Task: estimate the SG4 result for 33R-silicon carbide (space group R3m).
Answer: unit cell volume (hexagonal axes, 66 atoms) 677.0 Å³

Task: estimate the r2SCAN result for Ag$_{2}$S$_{3}$Ti (space group Cmc2$_{1}$).
Answer: unit cell volume 538.6 Å³ and number of atoms in the cell 24

Task: estimate the r2SCAN result for AlB$_{2}$Fe$_{5}$Ta$_{2}$ (space group P4/mbm).
Answer: unit cell volume (20 atoms) 214.8 Å³

Q: What does LDA give for Ta2MoGa (space group Fm-3m)?
A: The unit cell volume (16 atoms) is 255.1 Å³.

Q: What does r2SCAN give for CuGaMn$_{2}$Ni$_{2}$ (space group I4mm)?
A: The unit cell volume (24 atoms) is 298.8 Å³.

Q: What does r2SCAN give for Bi$_{5}$Rh$_{6}$Sr$_{3}$ (space group Pmmn)?
A: The unit cell volume is 658.8 Å³ and the number of atoms in the cell is 28.

Task: estimate the SevenNet-0 (machine-learned potential) result for Ba$_{2}$Br$_{2}$HgOS (space group Cm).
Answer: unit cell volume (14 atoms) 455.8 Å³

Task: estimate the PBEsol result for SrSi2 (space group P63/mmc).
Answer: unit cell volume 133.4 Å³ and number of atoms in the cell 6

Task: estimate the r2SCAN result for NbV2Au3 (space group P4/mmm).
Answer: unit cell volume (6 atoms) 95.50 Å³ and volume per atom 15.92 Å³

Q: What does MACE-MPA-0 (machine-learned potential) give for γ-GeN$_{4}$Si$_{2}$?
A: The unit cell volume (56 atoms) is 499.9 Å³.

Task: estimate the PET-OMat-S (machine-learned potential) result for NPdZr$_{2}$ (space group R$\bar{3}$m).
Answer: unit cell volume (hexagonal axes, 12 atoms) 191.3 Å³

Task: estimate the SevenNet-0 (machine-learned potential) result for Ga$_{5}$In$_{2}$N$_{5}$Sb$_{2}$ (space group R3m).
Answer: unit cell volume (hexagonal axes) 708.0 Å³ and number of atoms in the cell 42

Task: estimate the HSE06 result for AuCu4Ag2In2 (space group C2/m).
Answer: unit cell volume 288.5 Å³ and number of atoms in the cell 18

Task: estimate the r2SCAN result for Y6FeBi2 (space group P-62m).
Answer: unit cell volume (Z = 1) 256.4 Å³

Task: estimate the HSE06 result for NbCrB8 (space group C2/m).
Answer: unit cell volume (20 atoms) 163.2 Å³

Task: estimate the rev-vdW-DF2 result for MnPtS$_{4}$ (space group P2/m) (remark: doubtful: it relaxed to a cell whose proportions differ from the given one's by over 8%).
Answer: unit cell volume (Z = 1) 106.7 Å³